First-principles data

| Crystal | Symmetry | Theory | Cell volume V (2 atoms) [Å³] |
|---|---|---|---|
| Nb | Im-3m | GFN1-xTB (tight binding) | 38.16 |